Calculated properties

C18H15Cl2NO3 in P-1 / r2SCAN+rVV10 shifted to the HSE06 gap / refractive index at 38° from [001] at a wavelength of 589 nm: 1.68 / index of refraction at 589 nm along a principal axis tilted 30° from b: 1.81 / refractive index for 589 nm light polarised at an angle of 44° to the a-axis: 2.01
Br3 Cu1 Li2 in Imm2, #44 / r2SCAN shifted to the HSE06 gap / refractive index for 589 nm light polarised parallel to the a-axis: 1.81 / RI at 589 nm (along b): 1.79 / real part of the refractive index for E ∥ c at 589 nm: 1.79
Pb1 S4 Si1 Sr1 in P21/m, #11 / r2SCAN+rVV10 shifted to the HSE06 gap / refractive index for 589 nm light polarised at an angle of 5° to the a-axis: 2.52 / RI at 589 nm (along b): 2.61 / refractive index at 589 nm for light polarized nearly perpendicular to the ab plane: 2.64
Fe2 I8 K1 Rb1 in C2/m, #12 / r2SCAN+U+rVV10 shifted to the HSE06 gap / real part of the refractive index for E ∥ c at 589 nm: 2.29 / RI at 589 nm (along b): 2.30 / RI (589 nm, ⊥ bc plane): 2.40
Ba4InTaO8 in Cmmm / r2SCAN shifted to the HSE06 gap / refractive index for 589 nm light polarised parallel to the a-axis: 2.00 / RI at 589 nm (along b): 2.04 / real part of the refractive index for E ∥ c at 589 nm: 2.00
Br4 Cs2 F2 Pu1 in C2/m, #12 / r2SCAN+rVV10 shifted to the HSE06 gap / refractive index at 50° from [001] at a wavelength of 589 nm: 1.71 / refractive index for 589 nm light polarised at an angle of 38° to the a-axis: 1.83 / RI at 589 nm (along b): 1.90
F5 In1 Li1 Na1 in C2/c, #15 / r2SCAN shifted to the HSE06 gap / refractive index at 4° from [001] at a wavelength of 589 nm: 1.39 / RI at 589 nm (along b): 1.40 / refractive index (589 nm, nearly ⊥ bc plane): 1.41
Pt1 Rb2 S1 Se1 in Imm2, #44 / r2SCAN+rVV10 shifted to the HSE06 gap / refractive index for 589 nm light polarised parallel to the a-axis: 2.82 / RI at 589 nm (along b): 2.06 / real part of the refractive index for E ∥ c at 589 nm: 2.42
Ba3 Mn1 S9 U2 in P-3m1, #164 / r2SCAN+rVV10 shifted to the HSE06 gap / ordinary refractive index at 589 nm: 3.82 / real part of the refractive index for E ∥ c at 589 nm: 4.41
La2CrO6 in C2/c / r2SCAN shifted to the HSE06 gap / refractive index at 4° from [001] at a wavelength of 589 nm: 2.25 / RI at 589 nm (along b): 2.28 / refractive index (589 nm, nearly ⊥ bc plane): 2.29
Ba4PuN5 in I4 / r2SCAN shifted to the HSE06 gap / ordinary refractive index at 589 nm: 3.37 / real part of the refractive index for E ∥ c at 589 nm: 3.05
Na3 Np4 O12 in C2/c, #15 / r2SCAN shifted to the HSE06 gap / refractive index for 589 nm light polarised at an angle of 20° to the a-axis: 2.09 / RI at 589 nm (along b): 2.18 / refractive index at 20° from [001] at a wavelength of 589 nm: 2.19
LiEu(SO4)2 in P-4n2 / r2SCAN shifted to the HSE06 gap / ordinary refractive index at 589 nm: 1.73 / real part of the refractive index for E ∥ c at 589 nm: 1.62
Bi1 H1 Mg1 Sr1 in P4/nmm, #129 / r2SCAN shifted to the HSE06 gap / ordinary refractive index at 589 nm: 3.67 / real part of the refractive index for E ∥ c at 589 nm: 3.84
cerium scandium borate (CeSc3(BO3)4) in R32, #155 / r2SCAN+U shifted to the HSE06 gap / ordinary refractive index at 589 nm: 1.78 / real part of the refractive index for E ∥ c at 589 nm: 1.72
copper bismuth oxide (Bi2CuO4) in I4/mmm, #139 / r2SCAN shifted to the HSE06 gap / ordinary refractive index at 589 nm: 3.37 / real part of the refractive index for E ∥ c at 589 nm: 2.50
C28H34N4O4 in P-1, #2 / r2SCAN+rVV10 shifted to the HSE06 gap / refractive index at 55° from [001] at a wavelength of 589 nm: 1.54 / index of refraction at 589 nm along a principal axis tilted 31° from b: 1.83 / refractive index for 589 nm light polarised at an angle of 23° to the a-axis: 2.17
Ag4 Cl2 S1 in P21/m, #11 / r2SCAN+rVV10 shifted to the HSE06 gap / refractive index at 589 nm for light polarized nearly perpendicular to the ab plane: 2.54 / RI at 589 nm (along b): 2.58 / refractive index for 589 nm light polarised at an angle of 9° to the a-axis: 2.93
C12H8Br2CoN4 in P-1, #2 / r2SCAN+rVV10 shifted to the HSE06 gap / refractive index for 589 nm light polarised at an angle of 8° to the a-axis: 1.65 / refractive index at 589 nm nearly normal to the ac plane: 1.93 / refractive index at 589 nm for light polarized nearly perpendicular to the ab plane: 1.97
Li3CrH2O2 in Cmmm / r2SCAN shifted to the HSE06 gap / refractive index for 589 nm light polarised parallel to the a-axis: 1.90 / RI at 589 nm (along b): 1.98 / real part of the refractive index for E ∥ c at 589 nm: 2.00
K2CeCdO4 in P2/m / r2SCAN shifted to the HSE06 gap / refractive index at 36° from [001] at a wavelength of 589 nm: 1.85 / RI at 589 nm (along b): 1.98 / refractive index for 589 nm light polarised at an angle of 18° to the a-axis: 2.02
C16H20N2O in C2, #5 / r2SCAN+rVV10 shifted to the HSE06 gap / RI (589 nm, ⊥ bc plane): 1.71 / RI at 589 nm (along b): 1.71 / real part of the refractive index for E ∥ c at 589 nm: 1.72
Cl6 Cr1 Na1 Zn1 in P-31c, #163 / r2SCAN+U shifted to the HSE06 gap / ordinary refractive index at 589 nm: 1.88 / real part of the refractive index for E ∥ c at 589 nm: 1.84
SrAl2O(BO3)2 in R-3c / r2SCAN shifted to the HSE06 gap / ordinary refractive index at 589 nm: 1.55 / real part of the refractive index for E ∥ c at 589 nm: 1.51